First-principles data

According to r2SCAN+U, ZnNi₂AsO₆ in P1 has a net moment per formula unit of 0.00 μB. According to r2SCAN, Cu2MgCr4S8 in R-3m (remark: the magnetic order is undecided) has a magnetic moment of 12.0 μB per formula unit. At the r2SCAN level, Pt₂FeIn in P4/mmm shows a magnetic moment of 0.00 μB/formula unit. According to r2SCAN, Ba₂SiSb₆ in P2₁/m has a total magnetic moment per formula unit of 0.00 μB. According to r2SCAN, PrIn₄Te₅ in R-3m (remark: 4f moments left out) has a magnetic moment per formula unit of 0.00 μB. At the r2SCAN+rVV10 level, zinc-blende beryllium telluride shows a magnetic moment of 0.00 μB/formula unit. According to r2SCAN, RhNbO₄ in Cmcm has a total magnetic moment per formula unit of 0.00 μB. At the r2SCAN+rVV10 level, SrAl₂Te₄ in I422 shows a net magnetic moment of 0.00 μB per formula unit.